First-principles data

formula; symmetry; case; method; remark; result
Mg6Sr3Si5; P63/m; (10-13) facet; DFT-r2SCAN; may be polar; surface energy 0.9 J/m2
C11H10MoNO4Pt; P-1; -; DFT-HSE06; -; "calculated least direct gap 2.46 eV; calculated band gap with spin-orbit coupling 2.45 eV; calculated least direct gap with spin-orbit coupling 2.47 eV"
In4MnZnS8; Cm; at 600 K; r2SCAN+rVV10; -; "median speed (heat carriers along the best direction) 1.7 km/s; median lifetime (heat carriers along the best direction) 6.7 ps"
AgCu5; P4/mmm; -; DFT-r2SCAN; -; lowest optical phonon at the zone centre (negative if imaginary) 79.82 cm⁻¹
B2S3; P21/c; -; r2SCAN+rVV10; -; isochoric specific heat at 298 K 0.736 J/(g K)
USc2Rb2Se6; C2/m; -; DFT-HSE06; -; calculated band gap 2.4 eV
Ga3Pd2Ce; P6/mmm; -; DFT-r2SCAN; -; formation energy -0.8 eV/atom
Mn5LaSr4O13; P2/m; -; DFT-HSE06; -; calculated gap of one spin 3.83 eV